DFT results

DFT-PBEsol predicts that PbSiGe2 (P3m1) has a conventional cell volume of 218.0 Å³ and a number of atoms in the cell of 8.
DFT-PBEsol predicts that Ga4BiAs3 (P-43m) has a conventional cell volume of 198.1 Å³ and a number of atoms in the cell of 8.
r²SCAN+rVV10 gives β-zinc oxalate a unit cell volume of 140.7 Å³, a number of atoms in the cell of 14 and a volume per atom of 10.05 Å³.
DFT-r2SCAN predicts that Cu3TaSe2Te2 (Cmm2) has a unit cell volume (Z = 2) of 394.7 Å³ and a volume per atom of 24.67 Å³.
DFT-PBEsol predicts that Ba2ScTaO6 (P4/mmm) has a volume of the unit cell of 137.7 Å³, a number of formula units Z of 1 and a volume per atom of 13.77 Å³.
DFT-r2SCAN predicts that Mo7Co6 (R-3m) has a unit cell volume (hexagonal axes, 39 atoms) of 503.0 Å³ and a volume per atom of 12.90 Å³.
DFT-r2SCAN predicts that MgZn2P2 (P-3m1) has a cell volume V (Z = 1) of 86.34 Å³.
DFT-r2SCAN gives LaPS (Pnma) a cell volume V of 558.8 Å³, a number of formula units Z of 8 and a volume per atom of 23.28 Å³.
DFT-r2SCAN gives Y2CoCuAl4 (Amm2) a cell volume V of 286.7 Å³, a number of atoms in the cell of 16 and a volume per atom of 17.92 Å³.
DFT-r2SCAN gives In5Ge (P2/m) a volume of the conventional unit cell of 151.4 Å³ and a number of atoms in the cell of 6.
r²SCAN+rVV10 predicts that ScNbFe4 (F-43m) has a volume of the conventional unit cell (Z = 4) of 333.8 Å³.
DFT-HSE06 predicts that CsLiO (Cmce) has a unit cell volume (24 atoms) of 565.2 Å³.
DFT-PBEsol gives Zr2N2O (I4/mmm) a cell volume V (Z = 2) of 175.3 Å³ and a volume per atom of 17.53 Å³.
DFT-HSE06 predicts that Mg2Zn3Al (R-3m) has a unit cell volume (hexagonal axes) of 311.5 Å³ and a number of formula units Z of 3.
DFT-r2SCAN gives TbIrGe (Pnma) a volume of the conventional unit cell of 224.9 Å³ and a number of atoms in the cell of 12.
r²SCAN+rVV10 gives Hg4SSe3 (P3m1) a volume of the conventional unit cell of 227.1 Å³ and a number of atoms in the cell of 8.
SevenNet-l3i5 (machine-learned potential) gives CaMn2Sb2 (P-3m1) a unit cell volume (Z = 1) of 130.7 Å³.
PW91 gives Zn2SSe (P4/mmm) a unit cell volume of 73.50 Å³, a number of formula units Z of 1 and a volume per atom of 18.38 Å³.
DFT-r2SCAN predicts that Zn8Ti12N9 (P-3) has a unit cell volume of 338.4 Å³, a number of formula units Z of 1 and a volume per atom of 11.67 Å³.
r²SCAN+rVV10 predicts that CsHgScTe3 (Cmcm) has a cell volume of 834.7 Å³ and a number of atoms in the cell of 24.
SevenNet-l3i5+D3(BJ) (machine-learned potential) predicts that ScInO3 (P63/mmc) has a unit cell volume (Z = 2) of 130.3 Å³ and a volume per atom of 13.03 Å³.
PET-OMat-S (machine-learned potential) predicts that ReMoAu10 (Imm2) has a cell volume (24 atoms) of 418.2 Å³ and a volume per atom of 17.42 Å³.
DFT-PBEsol gives LiTiRhPb (F-43m) a unit cell volume of 252.1 Å³ and a number of atoms in the cell of 16.
r²SCAN+rVV10 predicts that BaSnP (P4/nmm) has a unit cell volume (Z = 2) of 192.8 Å³ and a volume per atom of 32.13 Å³.
DFT-PBEsol gives TaNiGa (P-62m) a unit cell volume of 125.1 Å³, a number of atoms in the cell of 9 and a volume per atom of 13.90 Å³.
PET-MAD-S 1.6 (machine-learned potential) gives Pb2MoWO8 (I-4) a conventional cell volume of 358.6 Å³ and a number of formula units Z of 2.
CHGNet 0.3.0 (machine-learned potential) gives face-centered cubic thallium a cell volume V (4 atoms) of 126.4 Å³ and a volume per atom of 31.59 Å³.
DFT-PBEsol predicts that HfSiO4 (Cmmm) has a cell volume of 121.2 Å³ and a number of atoms in the cell of 12.
DFT-r2SCAN gives Gd2Co2Si5Ge (Amm2) a conventional cell volume of 318.5 Å³ and a number of atoms in the cell of 20.
DFT (LDA) gives Mg4SSe2Te (Pmm2) a unit cell volume of 208.6 Å³, a number of formula units Z of 1 and a volume per atom of 26.07 Å³.
DFT-PBE gives CaOsO2Se (P4/mmm) a volume of the conventional unit cell (Z = 1) of 84.31 Å³.
r²SCAN+SOC gives Mo2Si (I4/mcm) a cell volume of 173.1 Å³ and a number of formula units Z of 4.